Calculated properties

Q: What does DFT (PBEsol) give for Hf5Al3 (I4/mcm)?
A: The unit cell volume is 619.5 Å³, the number of atoms in the cell is 32 and the volume per atom is 19.36 Å³.

Q: What does PET-MAD-S 1.6 (machine-learned potential) give for AgGaTe2 (R3m)?
A: The volume of the conventional unit cell (hexagonal axes) is 376.9 Å³ and the number of formula units Z is 3.

Task: estimate the HISS+SOC result for intermetallic Ti₄MnCo (Cmmm).
Answer: volume of the unit cell (Z = 2) 168.9 Å³

Task: estimate the DFT (r2SCAN) result for LuCdZn2As3 (P-3m1).
Answer: conventional cell volume (14 atoms) 309.1 Å³

Task: estimate the r²SCAN+rVV10 result for Eu₂SeI₂ (R3̄m).
Answer: unit-cell volume (hexagonal axes) 546.6 Å³ and number of formula units Z 3

Task: estimate the r²SCAN+rVV10 result for CoNi₃Pt₄Se₁₆ (cobalt nickel platinum selenide) (P1).
Answer: unit cell volume (24 atoms) 467.5 Å³

Q: What does MACE-MPA-0 (machine-learned potential) give for MgZnSe₂ (magnesium zinc selenide) (R3m)?
A: The volume of the conventional unit cell (hexagonal axes) is 305.7 Å³, the number of formula units Z is 3 and the volume per atom is 25.47 Å³.

Q: What does DFT (r2SCAN) give for Bi₂MgO₆ (bismuth magnesium oxide) (Pbcn)?
A: The volume of the conventional unit cell (Z = 4) is 449.3 Å³ and the volume per atom is 12.48 Å³.